r²SCAN gives Ca2Mg(BO3)2 (C2/m) a single-crystal elastic constant C46 of 26.6 GPa. r²SCAN gives MgCd3(SeO3)4 (P-1) a single-crystal elastic constant C45 of 4.8 GPa, a single-crystal elastic constant C46 of -0.4 GPa and a single-crystal elastic constant C56 of -3.0 GPa. r²SCAN gives LaAu3Si2 (C2/m) a single-crystal elastic constant C46 of 10.5 GPa. r²SCAN predicts that Ba6Pd2Zn (P-31m) has a single-crystal elastic constant C11 of 27.4 GPa, a single-crystal elastic constant C12 of 11.8 GPa, a single-crystal elastic constant C13 of 10.3 GPa, a single-crystal elastic constant C33 of 25.9 GPa, a single-crystal elastic constant C44 of 7.7 GPa and a single-crystal elastic constant C15 of -1.0 GPa. r²SCAN gives YHfCu2 (P4/mmm) a single-crystal elastic constant C11 of 151 GPa, a single-crystal elastic constant C12 of 82.1 GPa, a single-crystal elastic constant C13 of 65.5 GPa, a single-crystal elastic constant C33 of 178 GPa, a single-crystal elastic constant C44 of 34.0 GPa and a single-crystal elastic constant C66 of 54.1 GPa. r²SCAN predicts that Mg3Zn4 (P63/m) has a single-crystal elastic constant C11 of 71.0 GPa, a single-crystal elastic constant C12 of 51.4 GPa, a single-crystal elastic constant C13 of 45.8 GPa, a single-crystal elastic constant C33 of 100 GPa and a single-crystal elastic constant C44 of 22.4 GPa. r2SCAN+rVV10 and r2SCAN predicts that BaLa2Se4 (I-42d) has a single-crystal elastic constant C11 of 112 GPa, a single-crystal elastic constant C12 of 34.8 GPa, a single-crystal elastic constant C13 of 28.9 GPa, a single-crystal elastic constant C33 of 118 GPa, a single-crystal elastic constant C44 of 28.3 GPa and a single-crystal elastic constant C66 of 22.9 GPa. r²SCAN predicts that ZrCrAs2 (P-3m1) has a single-crystal elastic constant C11 of 172 GPa, a single-crystal elastic constant C12 of 64.1 GPa, a single-crystal elastic constant C13 of 73.5 GPa, a single-crystal elastic constant C33 of 194 GPa, a single-crystal elastic constant C44 of 103 GPa and a single-crystal elastic constant C14 of -1.6 GPa.